DFT results

| compound | space group | method | conventional cell volume [Å³] | number of atoms in the cell |
|---|---|---|---|---|
| orthorhombic IrMg2O4 | Cmmm, #65 | r2SCAN | 155.0 | 14 |